At the r2SCAN with HSE06's shift level, melt-quenched amorphous gallium-germanium-selenium (26 at.% Ga, 28 at.% Ge and 46 at.% Se) (remark: a learned potential made the glass; this method failed a lab check: Tauc gap, between like materials) shows a theoretical Tauc bandgap Eg of 0.978 eV. At the r2SCAN with HSE06's shift level, amorphous B57Ca18Si16Al9 oxide (remark: a learned potential made the glass) shows a theoretical Tauc bandgap Eg of 6.972 eV and a n (λ = 633 nm) of 1.551.